Calculated properties

Q: What does HSE06 with spin–orbit coupling give for free carriers (electrons) in lithium peroxide [Immm]?
A: The maximum PF/τ at 300 K with a Seebeck coefficient of at least 100 μV/K in magnitude is 20 ×10¹⁰ W/(m K² s).

Task: estimate the HSE06 with spin–orbit coupling result for electrons in Bi2Te2S [P21/m].
Answer: (PF/τ)_max (300 K) 23 ×10¹⁰ W/(m K² s), (PF/τ)_max (600 K) 50 ×10¹⁰ W/(m K² s) and (PF/τ)_max (900 K) 69 ×10¹⁰ W/(m K² s)